formula  space group  functional  remark  result
Fm-3m PbTe(100) on Fm-3m KBr(100)  -  r²SCAN+rVV10  -  work of separation (WoS) 0.394 J m-2; shortest nearest-neighbour distance across the interface 3.44 Å; interfacial dipole 0.895 eV
RhIn2 intermetallic  I4/mcm, No. 140  SevenNet-0 (machine-learned potential)  without LO-TO splitting  highest phonon wavenumber at q = 0 (without LO–TO splitting) 205 cm^-1